compound	space group	functional	result
Cs4K2BiAs	P-6m2	r²SCAN+rVV10	field gradient Vzz (Bi) 6.99 ×10²¹ V/m²; field gradient's asymmetry (Bi) 0.00; quadrupole coupling size (Bi) 71.4 MHz; highest NQR line (Bi) 11.9 MHz; field gradient Vzz (As) -1.61 ×10²¹ V/m²; field gradient's asymmetry (As) 0.00
La4PTe2Se	P2/m	r²SCAN+rVV10	field gradient Vzz (P) 0.26 ×10²¹ V/m²; field gradient's asymmetry (P) 0.97; field gradient Vzz (Se) -0.62 ×10²¹ V/m²; field gradient's asymmetry (Se) 0.33
CsBeCrS3	Cmcm	r2SCAN	field gradient Vzz (Cs) -10.4 ×10²¹ V/m²; field gradient's asymmetry (Cs) 0.94; quadrupole coupling size (Cs) 0.861 MHz; highest NQR line (Cs) 0.167 MHz; field gradient Vzz (Be) -0.26 ×10²¹ V/m²; field gradient's asymmetry (Be) 0.45
filled skutterudite UFe4P12	-	r2SCAN	field gradient Vzz (Fe) 1.95 ×10²¹ V/m²; field gradient's asymmetry (Fe) 0.25; field gradient Vzz (P) -6.17 ×10²¹ V/m²; field gradient's asymmetry (P) 0.45